MoS8Te3 (space group R-3m)
functional: r2SCAN+rVV10
cell volume V (hexagonal axes, 36 atoms): 850.8 Å³

Ag5NiSn2 (space group Pm)
functional: PBE
cell volume V: 149.3 Å³
number of atoms in the cell: 8

Na2Pd3H9 (space group P-3m1)
functional: r2SCAN
volume of the conventional unit cell (Z = 1): 129.4 Å³

CaMoO4 (space group I41/amd)
functional: r2SCAN
cell volume: 357.3 Å³
number of formula units Z: 4

Ti3Mn6Al2Si2 (space group R-3m)
functional: PBEsol
unit cell volume (hexagonal axes, Z = 3): 470.7 Å³

Ni14O56PaTlY16 (space group C2/m)
functional: r2SCAN+U
unit-cell volume: 1964 Å³
number of atoms in the cell: 176

K2Na2SeTe (space group P4mm)
functional: PET-MAD-S 1.6 (machine-learned potential)
volume of the conventional unit cell (6 atoms): 189.4 Å³

rocksalt CaO
functional: PBE
unit-cell volume: 112.7 Å³
number of formula units Z: 4
volume per atom: 14.09 Å³

Al2CdSeTe3 (space group P1)
functional: LDA
unit cell volume: 205.7 Å³
number of formula units Z: 1

MoSn2 (space group P6222)
functional: LDA
cell volume V: 168.4 Å³
number of atoms in the cell: 9
volume per atom: 18.71 Å³

ZrW2VSi4 (space group C2/m)
functional: PBEsol
unit cell volume (16 atoms): 242.6 Å³

Al2Nb (space group P6422)
functional: HSE06
volume of the conventional unit cell (Z = 3): 151.2 Å³

Pt2IrNiSi4 (space group Pm)
functional: PBEsol
conventional cell volume: 111.6 Å³
number of formula units Z: 1

NiAs-type BaO
functional: PBEsol
unit cell volume: 79.44 Å³
number of atoms in the cell: 4

CaNiN2 (space group Pm)
functional: r2SCAN
unit-cell volume (12 atoms): 178.6 Å³
volume per atom: 14.88 Å³

Cr2Tl (space group I4/mmm)
functional: r2SCAN
conventional cell volume (Z = 2): 89.36 Å³